{"compound": "Ga₂PtTi₃", "space_group": "P4/mmm, no. 123", "method": "r2SCAN", "real relative permittivity (n² − k²) at 633 nm": 3.0, "imaginary relative permittivity (2nk) at 633 nm": 22}
{"compound": "CGe₂Si₄Sn", "space_group": "Cm, no. 8", "method": "revTPSS", "density of states within about 0.4 eV of the Fermi energy [states/eV per atom]": 0.180}
{"compound": "CrFe₄V₅", "space_group": "P4/mmm, no. 123", "method": "PET-OMat-S (machine-learned potential)", "volume per atom [Å3/atom]": 12.0}
{"compound": "Ge3Bi2Te6", "space_group": "R3m", "system": "at 4 GPa", "method": "rVV10", "density of states within about 0.4 eV of the Fermi energy [states/eV per atom]": 0.271}
{"compound": "BaHgSe₄Si", "space_group": "Ama2, no. 40", "method": "r²SCAN+rVV10", "average QTAIM charge of Ba [e]": 1.50, "average QTAIM charge of Hg [e]": 0.45, "average QTAIM charge of Si [e]": 2.24, "average QTAIM charge of Se [e]": -1.05}
{"compound": "CsS₄SiSm", "space_group": "P2₁2₁2₁, no. 19", "method": "r²SCAN+rVV10", "remark": "without LO-TO splitting", "top zone-centre optical mode [cm-1]": 570}
{"compound": "InS", "space_group": "F-43m", "observed": "InS (Pnnm): formation enthalpy = -33 kcal/mol (298 K)", "method": "RPA@r²SCAN", "formation enthalpy [eV atom⁻¹]": -0.31}
{"compound": "Ni₂O₄Zn", "space_group": "I4₁/a, no. 88", "method": "r²SCAN+U", "magnetization [T]": 0.34}
{"compound": "AgPd₆V", "space_group": "P4/mmm, no. 123", "method": "r2SCAN", "modulus of rigidity (G) [GPa]": 56.6, "Young's modulus [GPa]": 153, "Poisson's ratio ν": 0.35, "crystallographic density D_x [g/cm³]": 11.1, "bulk modulus [GPa]": 171, "elastic anisotropy index Aᵁ": 1.6}
{"compound": "AsHfNi₂", "space_group": "P6₃/mmc, no. 194", "method": "r2SCAN", "remark": "metallic, and in good metals electrons carry most of the heat", "B/G": 2.49, "longitudinal elastic wave velocity (v_l) [km/s]": 5.03, "shear wave velocity [km/s]": 2.57, "mean sound velocity v_m [km/s]": 2.88, "Θ_D [K]": 356, "κ_L,min [W/m-K]": 0.97}
{"compound": "BaPt2Zn2", "space_group": "I4/mmm", "method": "r2SCAN", "Ba 5d partial density of states at the Fermi level per eV per Ba atom": 0.37, "Pt 5d partial density of states at the Fermi level per eV per Pt atom": 0.24, "Zn 3d partial density of states at the Fermi level per eV per Zn atom": 0.007}
{"compound": "Y4N3S", "space_group": "R-3m", "method": "r2SCAN", "modulus of rigidity (G) [GPa]": 101, "Young's modulus [GPa]": 246}
{"compound": "Cl₆HgKPd", "space_group": "C2, no. 5", "method": "HSE06", "calculated VBM–CBM gap [eV]": 2.07}
{"compound": "CrFe₂Ni", "space_group": "Cmm2, no. 35", "method": "r2SCAN", "(ρλ)_max (worst transport axis) [×10⁻¹⁶ Ω m²]": 14.9, "degree of spin polarization of the current [%]": 38}
{"compound": "AlCa₂Rh₃", "space_group": "R-3m, no. 166", "method": "r2SCAN", "elastic stiffness C11 [GPa]": 193, "elastic stiffness C12 [GPa]": 79.8, "elastic stiffness C13 [GPa]": 73.9, "elastic stiffness C33 [GPa]": 192, "elastic stiffness C44 [GPa]": 34.4, "elastic stiffness C14 [GPa]": 8.4}
{"compound": "BN", "space_group": "F-43m, no. 216", "system": "silicon on the nitrogen site (Si_N)", "method": "HSE06", "free-to-bound emission linewidth at 300 K (electron capture in charge state 0) [eV]": 0.72}
{"compound": "CdK₂Pb", "space_group": "Cmcm, no. 63", "system": "(001) face, outermost layer half a plane of Cd, subsurface K₂Pb, from the bulk band edges", "method": "HSE06", "surface ionization potential [eV]": 3.04}
{"compound": "Ge₇Si₄Sn", "space_group": "P1, no. 1", "system": "-1.6% (001) biaxial strain", "method": "MACE-MPA-0 (machine-learned potential)", "volume per atom [Å3/atom]": 22.6}
{"compound": "Nb₂AlC(0001) [P6₃/mmc]/HfN(100) [Fm-3m] junction", "method": "r²SCAN+rVV10", "separation work [J/m^2]": 2.95, "minimum interfacial distance [angstrom]": 2.71, "contact potential across the interface [eV]": 2.57}
{"compound": "CeMnSi₂Tc", "space_group": "I-4m2, no. 119", "method": "r2SCAN", "real relative permittivity (n² − k²) at 633 nm": 0.34, "imaginary relative permittivity (2nk) at 633 nm": 21}
{"compound": "Nb₂ReSe₈Sn", "space_group": "Cm, no. 8", "method": "rev-vdW-DF2", "formation enthalpy [eV atom⁻¹]": -0.53}
{"compound": "Cu₅Mn", "space_group": "Cmmm, no. 65", "method": "r2SCAN", "L* value": 78, "CIELAB red-green coordinate a*": 4, "b*": -1, "chroma in the CIE L*a*b* colour space": 5}
{"compound": "γ-CuBr", "space_group": "F-43m", "method": "PBEsol, with HSE06's band energies", "ambipolar carrier mobility [cm² V⁻¹ s⁻¹]": 50}
{"compound": "H₂Na₂SSe", "space_group": "Pmc2₁, no. 26", "method": "r2SCAN", "average electron effective mass [m_e]": 0.43}
{"compound": "CuFeZn₄", "space_group": "Cmmm, no. 65", "method": "r2SCAN", "magnetization [T]": 0.36, "electron spin polarisation at ε_F [%]": -18}
{"compound": "Co₁₃Fe₂", "space_group": "P-1, no. 2", "system": "(02-3) face, outermost layer Co13Fe2, subsurface Co13Fe2", "method": "r2SCAN", "sphere-integrated magnetisation of the outermost iron atoms [μB]": 3.12, "sphere-integrated magnetisation of the outermost cobalt atoms [μB]": 1.98}
{"compound": "AsIO₅", "space_group": "Cc, no. 9", "system": "manganese on the arsenic site (Mn_As)", "method": "r²SCAN, against HSE06's band edges", "donor ionization energy [eV]": 2.65, "acceptor level position above E_v [eV]": 1.93, "ionization energy of the deepest defect level, measured from the nearer band edge [eV]": 1.93}
{"compound": "Ca₄P₈Sr", "space_group": "C2/m, no. 12", "system": "carbon on the phosphorus site (C_P), lattice site 4i, frac. coords [0.45, 0, 0.34]", "method": "r²SCAN with HSE06 band edges", "(-/0) thermodynamic transition level above the valence band edge [eV]": 0.71, "(-/0) thermodynamic transition level below the conduction band edge [eV]": 1.16}
{"compound": "Mg6Cd2Ti4O7", "space_group": "P-3m1", "system": "(0001) surface", "method": "RPBE", "remark": "on (0001), next to Cd", "dissociative adsorption barrier of gas-phase H₂ (RPBE) [eV]": 1.61, "E_TS for H₂ dissociation in RPBE [eV]": 1.61, "E_ads(dissociated H₂, adjacent fragments, RPBE) [eV]": 0.73}
{"compound": "Cu₂NiRh", "space_group": "Pmm2, no. 25", "method": "PET-OMat-S (machine-learned potential)", "lowest zone-center optical phonon frequency (negative if imaginary) [cm-1]": 118.0}
{"compound": "Ta5Cu", "space_group": "C2/m", "method": "r2SCAN", "Ta 5d partial density of states at the Fermi level per eV per Ta atom": 0.74, "Cu 3d partial density of states at the Fermi level per eV per Cu atom": 0.17}
{"compound": "C5H5N5O", "space_group": "P21/c", "method": "r²SCAN+rVV10", "principal EFG component V_zz at the O site [×10²¹ V/m²]": -12.3, "EFG asymmetry parameter η at the O site": 0.85, "O quadrupolar coupling constant C_Q (absolute value) [MHz]": 7.63, "highest ν_NQR(O) [MHz]": 2.07}